First-principles data

| Formula | Space group | Method | Remark | Total magnetic moment per formula unit [μB] |
|---|---|---|---|---|
| Mn3Ge | Pm-3n | PBEsol+SOC | doubtful; other calculations of this phase find no net moment | 2.01 |
| Y2MoO6 | C2/c | r²SCAN | - | 0.00 |
| Li2Nb2Rh3 | I4/mmm | r2SCAN+rVV10 | - | 0.00 |
| BeCdGe2Sb4 | I-4 | r²SCAN | - | 0.00 |
| MgCo2Mn2O8 | Imm2 | PBE+U | other calculations of this phase find no net moment | 6.01 |
| Al3BS6 | P21/c | r²SCAN | - | 0.00 |
| FeRuO4 | Cmmm | r2SCAN+U | - | 2.14 |
| Ru6Zn5Sn | Cmmm | PBEsol | another spin order may be lower | 2.08 |